First-principles data

A neutral silicon monovacancy in G-lanthanum disilicate (site 4e at 0.41 0.51 0.68, Si-rich) was studied in r2SCAN, where its change of net moment equals 0.0 μB. A neutral manganese monovacancy in cubic MnNbF6 (#225) (Mn-rich) was studied in r2SCAN+U, where its change of net moment equals 5 μB. Within r2SCAN, a neutral Ge vacancy in orthorhombic ZnGeN2 (Pna21) (Ge-rich) (remark: ends as N on Ge's site beside a vacancy of N) is found to have a change of net moment of 0.0 μB. Within r2SCAN, a neutral zinc monovacancy in tetragonal MgZnS2 (#115) (Zn-rich) is found to have a change of net moment of 0.0 μB.